RbTlSe (space group P21/m); r2SCAN+rVV10; electrons per atom (filled shells, Rb 4p) 6.0; band centre from the valence band top (filled shells, Rb 4p) -11.33 eV; electrons per atom (filled shells, Tl 6s) 1.8; band centre from the valence band top (filled shells, Tl 6s) -4.96 eV; electrons per atom (filled shells, Tl 6p) 1.3; electrons per atom (filled shells, Se 4p) 4.9
C₆H₁₂MnO₁₄P₂ (space group P-1); r2SCAN+U+rVV10; field gradient Vzz (Mn) 4.10 ×10²¹ V/m²; field gradient's asymmetry (Mn) 0.39; quadrupole coupling size (Mn) 32.7 MHz; highest NQR line (Mn) 9.55 MHz; field gradient Vzz (P) -5.49 ×10²¹ V/m²; field gradient's asymmetry (P) 0.88
AlGa₂AsTe₃ (space group Cm); HSE06 + SOC; undoped Seebeck coefficient (best conducting, 600 K) 146 μV/K; undoped Seebeck coefficient (best conducting, 900 K) 90 μV/K; undoped Seebeck coefficient (second, 600 K) -580 μV/K; undoped Seebeck coefficient (second, 900 K) -461 μV/K; undoped Seebeck coefficient (third, 600 K) -710 μV/K; undoped Seebeck coefficient (third, 900 K) -520 μV/K
Y2TaRh4Ge3 (space group P-4m2); DFT (r2SCAN); absorption of a small sphere in water (400 to 700 nm) 14 μm²/μm³; absorption of a small sphere in water (700 to 1350 nm) 5.7 μm²/μm³
TaPd5Zn (space group P4/mmm); DFT (r2SCAN); wavelength (dip in reflectance) 460 nm; reflectance (dip in reflectance) 59 %
NiMn₂V₃As₆O₂₄ (space group R3); Boltzmann equation in r2SCAN+U (remark: without scattering by spins); ratio of the best direction's lattice thermal conductivity to the worst's at 300 K by the Boltzmann equation in r2SCAN+U 1.15; lattice thermal conductivity in its worst direction at 300 K by the Boltzmann equation in r2SCAN+U 1.91 W/(m K); mean lattice thermal conductivity in r2SCAN+U at 300 K 2.01 W/(m K)
IrZrSr₂O₆ (space group P2₁/c); DFT (r2SCAN); nearest neighbours (Ir–O) 2.00 Å; nearest neighbours (Zr–O) 2.07 Å; nearest neighbours (Sr–O) 2.58 Å
CuAl₂, thin (010)-oriented layer, about 8 Å thick ({110} on the underlying cubic axes), with Ru for the outermost Cu; DFT (r2SCAN); work function 4.4 eV
NaGeI₃ (space group P2₁/m); r2SCAN+rVV10; volume 35 Å³/atom
ZnHgSeTe (space group P1), neutral Se vacancy (next to 2 Hg and 2 Zn), 32-atom cell; DFT (r2SCAN); mean outward shift of the defect site's first shell of neighbours -0.110 Å; largest shift of a host atom 0.930 Å
Sn₄PdPt (space group P4/mmm), substitutional Au on the Pt site, 1 in 4; hybrid DFT (HSE06); substitution energy 1.4 eV
Al₂GaRbBr₈ (space group R-3); r2SCAN+rVV10; hole mass (in the ab plane) 2.5 m_e; hole mass (along c) 11 m_e